Simulation summary

Within r2SCAN, EuPaO4 (R-3m) is found to have a formation energy of -3.75 eV/atom.

Within r2SCAN, BaPtIn2Ge (I4mm) is found to have a formation energy of -0.73 eV/atom.

Cs2NaLuF6 (Fm-3m) was studied in r2SCAN+SOC, where its formation energy equals -3.59 eV/atom.

Within HSE06, NaTlSSe (I212121) is found to have a formation energy of -0.65 eV/atom.

Within r2SCAN, Ge1 Pd1 Rh1 (F4̄3m) is found to have a formation energy of -0.49 eV/atom.

As1 B2 In4 P5 (P3m1) was studied in r2SCAN, where its formation energy equals 0.04 eV/atom.

Al1 Cu1 S2 (R3m) was studied in LAK, where its formation energy equals -0.91 eV/atom.

Cr1 O32 Y15 (Cm) was studied in r2SCAN, where its formation energy equals -3.12 eV/atom.